DFT results

compound  space group  functional  result
VTa  Cmmm, no. 65  PBE  cell volume V 64.29 Å³; number of atoms in the cell 4; volume per atom 16.07 Å³
SnZn4O5  Pca2_1, no. 29  r2SCAN+rVV10  cell volume V (40 atoms) 542.4 Å³
Rb2As3  Fmmm  PBE  cell volume V (40 atoms) 1489 Å³
In2GeO  R-3m, no. 166  BEEF-vdW  cell volume V (hexagonal axes) 505.0 Å³; number of atoms in the cell 24; volume per atom 21.04 Å³
Mo3NaSe3  P6_3/m, no. 176  SevenNet-0 (machine-learned potential)  cell volume V 304.4 Å³; number of formula units Z 2; volume per atom 21.74 Å³
PtIrLa4Se2  P2/m, no. 10  r2SCAN+rVV10  cell volume V 222.6 Å³; number of atoms in the cell 8
Zn2SnGeN4  Pc  r2SCAN+rVV10  cell volume V 197.0 Å³; number of formula units Z 2
RbNaSe  P4/nmm, no. 129  r2SCAN  cell volume V 204.0 Å³; number of formula units Z 2